{"compound": "cubic F6 Ni1 Rb2 V1", "space_group": "Fm-3m", "method": "r2SCAN+U", "formation enthalpy [eV per atom]": -2.9}
{"compound": "monoclinic Lu2 O6 Zn1 Zr1", "space_group": "P21/c", "method": "HSE06", "formation enthalpy [eV per atom]": -3.1}
{"compound": "tetragonal Ga1 Sb2 Ti5", "space_group": "I4/mcm", "method": "r2SCAN", "formation enthalpy [eV per atom]": -0.6}
{"compound": "monoclinic Cd1 I7 Mn1 W1", "space_group": "C2", "method": "r2SCAN+U+rVV10", "formation enthalpy [eV per atom]": -0.5}
{"compound": "B1 barium telluride", "method": "r2SCAN", "formation enthalpy [eV per atom]": -2.1, "measured": "formation enthalpy = -269.6 kJ/mol"}
{"compound": "KZnAs", "space_group": "P63/mmc", "method": "r2SCAN+rVV10", "formation enthalpy [eV per atom]": -0.6}
{"compound": "orthorhombic P1 Ru1 Ta1", "space_group": "Pnma", "method": "r2SCAN", "formation enthalpy [eV per atom]": -0.8}
{"compound": "orthorhombic C2 Li1 Mn6 Zn1", "space_group": "Imm2", "method": "r2SCAN", "formation enthalpy [eV per atom]": -0.1}
{"compound": "tetragonal Sb1 Te4 Y1", "space_group": "P4mm", "method": "r2SCAN+D4", "formation enthalpy [eV per atom]": -0.7}
{"compound": "LiYS2", "space_group": "R-3m", "method": "PET-OMAD-S (machine-learned potential)", "formation enthalpy [eV per atom]": -1.9}
{"compound": "tetragonal In4 S4 Si1", "space_group": "I-4", "method": "r2SCAN+rVV10", "formation enthalpy [eV per atom]": -0.5}
{"compound": "monoclinic As1 Cd1 Li1 S3", "space_group": "Cc", "method": "r2SCAN", "formation enthalpy [eV per atom]": -0.7}
{"compound": "Y2LuB6", "space_group": "R-3m", "method": "PBE", "formation enthalpy [eV per atom]": -0.6}
{"compound": "Tl3VO4", "space_group": "R3m", "system": "no spin", "method": "r2SCAN", "formation enthalpy [eV per atom]": -1.6}
{"compound": "monoclinic Mo2 S6 Sb1 Ta1", "space_group": "C2/m", "method": "optB86b-vdW", "formation enthalpy [eV per atom]": -0.9}
{"compound": "orthorhombic Ge1 Mg1 Pt1", "space_group": "Pnma", "system": "spin polarisation off", "method": "r2SCAN", "formation enthalpy [eV per atom]": -0.6}